Simulation summary

Q: What does r2SCAN give for Ru2Sb3P in No. 6 (for T = 300 K)?
A: The phonon frequency below which 50% of the heat is carried for a grain size of 100 nm is 96 cm⁻¹ and the phonon frequency below which 90% of the heat is carried for a grain size of 100 nm is 169 cm⁻¹.

Q: What does r2SCAN+U give for IrCoAgF6 in No. 163 (for T = 300 K)?
A: The phonon frequency below which 50% of the heat is carried for a grain size of 100 nm is 45 cm⁻¹ and the phonon frequency below which 90% of the heat is carried for a grain size of 100 nm is 152 cm⁻¹.

Q: What does r2SCAN+rVV10 give for ThLi2Cs2Te4 in No. 12 (for T = 300 K)?
A: The phonon frequency below which 50% of the heat is carried for a grain size of 100 nm is 36 cm⁻¹ and the phonon frequency below which 90% of the heat is carried for a grain size of 100 nm is 84 cm⁻¹.

Task: estimate the r2SCAN result for YNaSiO4 in No. 62 (for T = 300 K).
Answer: phonon frequency below which 50% of the heat is carried for a grain size of 100 nm 89 cm⁻¹ and phonon frequency below which 90% of the heat is carried for a grain size of 100 nm 215 cm⁻¹

Q: What does r2SCAN+U give for NbFeNi2O6 in No. 146 (for T = 600 K)?
A: The phonon frequency below which 50% of the heat is carried for a grain size of 100 nm is 93 cm⁻¹ and the phonon frequency below which 90% of the heat is carried for a grain size of 100 nm is 211 cm⁻¹.

Task: estimate the r2SCAN+rVV10 result for Sr2SeS in R-3m (at 300 K).
Answer: phonon frequency below which 50% of the heat is carried for a grain size of 100 nm 78 cm⁻¹ and phonon frequency below which 90% of the heat is carried for a grain size of 100 nm 129 cm⁻¹

Task: estimate the r2SCAN+U result for mcconnellite (CrCuO2) (for T = 300 K).
Answer: phonon frequency below which 50% of the heat is carried for a grain size of 100 nm 178 cm⁻¹ and phonon frequency below which 90% of the heat is carried for a grain size of 100 nm 304 cm⁻¹

Task: estimate the r2SCAN+U result for Y2MnO8As in No. 119 (for T = 600 K).
Answer: phonon frequency below which 50% of the heat is carried for a grain size of 100 nm 88 cm⁻¹ and phonon frequency below which 90% of the heat is carried for a grain size of 100 nm 211 cm⁻¹

Task: estimate the r2SCAN result for InAgS2 in No. 33 (for T = 300 K).
Answer: phonon frequency below which 50% of the heat is carried for a grain size of 100 nm 28 cm⁻¹ and phonon frequency below which 90% of the heat is carried for a grain size of 100 nm 95 cm⁻¹

Q: What does r2SCAN give for Sc3LaS6 in No. 11 (for T = 300 K)?
A: The phonon frequency below which 50% of the heat is carried for a grain size of 100 nm is 78 cm⁻¹ and the phonon frequency below which 90% of the heat is carried for a grain size of 100 nm is 189 cm⁻¹.

Task: estimate the r2SCAN result for SmCrS3 in Pnma (at 600 K).
Answer: phonon frequency below which 50% of the heat is carried for a grain size of 100 nm 72 cm⁻¹ and phonon frequency below which 90% of the heat is carried for a grain size of 100 nm 218 cm⁻¹

Task: estimate the r2SCAN+U result for FeEuTeO6 in No. 163 (for T = 600 K).
Answer: phonon frequency below which 50% of the heat is carried for a grain size of 100 nm 74 cm⁻¹ and phonon frequency below which 90% of the heat is carried for a grain size of 100 nm 297 cm⁻¹